DFT results

At the PBE+U level, Gd<sub>6</sub>Al<sub>23</sub>B (space group I4/mmm) shows a total magnetic moment per formula unit of 0.00 μB.

According to LDA, Cu2CdVS2Se2 (space group Fmm2) (remark: another spin order may be lower) has a net magnetic moment of 0.98 μB/formula unit.

At the r2SCAN level, Th3P2N2 (space group R-3m) shows a magnetic moment of 0.00 μB/formula unit.

According to r2SCAN, Sc<sub>3</sub>Al<sub>5</sub>Ir<sub>4</sub>Co<sub>2</sub>Ni<sub>2</sub> (space group Pm) (remark: another spin order may be lower) has a net moment per formula unit of 2.49 μB.

At the r²SCAN+U level, CrICl (space group C2/c) shows a net magnetic moment per f.u. of 0.00 μB.

At the PBE+U level, BaNiO2 (space group Cmcm) shows a total magnetic moment of 0.00 μB/formula unit.

At the TPSS level, VAu<sub>3</sub> (space group Pm-3m) (remark: other calculations of this phase find no net moment) shows a total magnetic moment of 3.42 μB per formula unit.

At the r²SCAN+D4 level, Li2BiSbS4 (space group Pmn21) shows a net magnetic moment of 0.00 μB per formula unit.

At the r2SCAN level, BaAl<sub>2</sub>NF<sub>5</sub> (space group Immm) shows a total spin moment per formula unit of 0.00 μB.

At the r2SCAN level, C<sub>2</sub>HN<sub>3</sub> (space group Cc) shows a total spin moment of 0.00 μB/formula unit.

According to r2SCAN, KAcF<sub>4</sub> (space group P4/mmm) has a magnetic moment per formula unit of 0.00 μB.

At the optB86b-vdW+U+SOC level, CeNiAl2 (space group Cmcm) (remark: other calculations of this phase find no net moment) shows a net magnetic moment per f.u. of 0.52 μB.

According to r2SCAN, PdCuH (space group P4/nmm) has a magnetic moment per formula unit of 0.00 μB.

At the r²SCAN+U level, tricobalt tellurate (space group C2/c) shows a magnetic moment of 0.00 μB/formula unit.

According to HSE06, Co<sub>2</sub>Ru<sub>4</sub>Ni<sub>6</sub>Cu<sub>3</sub> (space group C2/m) (remark: another spin order may be lower) has a magnetic moment of 10.32 μB per formula unit.

According to r²SCANh, Sc5AsS6 (space group P1) has a total spin moment per formula unit of 0.00 μB.